the Ca-Ag-Al compound Ca3Ag4Al4 (I-43m) was studied in r2SCAN, where its electric field gradient Vzz at Ca equals -2.58 ×10²¹ V/m², its quadrupole asymmetry parameter for calcium equals 0.00, its magnitude of e²qQ/h at the Ca site equals 2.55 MHz, its highest Ca NQR frequency equals 0.546 MHz, its electric field gradient Vzz at Ag equals -8.12 ×10²¹ V/m² and its quadrupole asymmetry parameter for silver equals 0.00.
In2SeS2 (I41md) was studied in r2SCAN+rVV10, where its electric field gradient Vzz at S equals -4.62 ×10²¹ V/m², its quadrupole asymmetry parameter for sulfur equals 0.34, its magnitude of e²qQ/h at the S site equals 7.76 MHz and its highest S NQR frequency equals 3.95 MHz.
Within r2SCAN, the sodium nickel sulfide Na2NiS2 (Cmc21) is found to have an electric field gradient Vzz at Ni of -12.2 ×10²¹ V/m², a quadrupole asymmetry parameter for nickel of 0.01, a magnitude of e²qQ/h at the Ni site of 47.7 MHz and a highest Ni NQR frequency of 23.8 MHz.
Within r2SCAN, the Ac-Cd compound AcCd5 (P6/mmm) is found to have an electric field gradient Vzz at Ac of 1.96 ×10²¹ V/m² and a quadrupole asymmetry parameter for actinium of 0.00.